DFT results

According to GGA-PBEsol, Al3Ag (P4/mmm) has a resistivity times mean free path, ρλ (mean over directions) of 7.485 10⁻¹⁶ Ω m², a resistivity times mean free path, ρλ (in the basal plane) of 6.593 10⁻¹⁶ Ω m², a resistivity times mean free path, ρλ (along c) of 10.26 10⁻¹⁶ Ω m², a Poisson's ratio (Hill average) of 0.300, a longitudinal speed of sound in a polycrystal of 5.587 km/s and a transverse speed of sound in a polycrystal of 2.987 km/s.

According to r²SCAN+U, orthorhombic Ti3Mn3O8 (P222_1) has a density of 4.45 g/cm³ and an energy above competing phases of 16 meV/atom.

According to HSE06+D3, Al4GeAs2I2 (C2221) has a calculated least direct gap of 2.03 eV, a density of 4.03 g/cm³ and an energy above competing phases of 48 meV/atom.

At the EAM (force field) level, cubic W7Ta (Im-3m) shows a lowest optical phonon at the zone centre (negative if imaginary) of 118.5 cm⁻¹.